DFT results

GaAlB2N4 (Cm) was studied in PET-MAD-S 1.6 (machine-learned potential), where its ΔEf equals -1.0 eV atom⁻¹.
the (100) TaVO5 surface (Pnma) (outermost layer O, subsurface V, from the bulk band edges) was studied in r2SCAN, where its E_vac − E_CBM equals 6.2 eV.
Within r2SCAN, the (110) Ni2CuAl surface (I4/mmm) (no spin) is found to have a surface energy σ of 2.4 J/m².
YMnW2O8 (P1) was studied in r²SCAN+U, where its elastic constant C45 equals 1.2 GPa, its elastic constant C46 equals -13.7 GPa and its elastic constant C56 equals -16.1 GPa.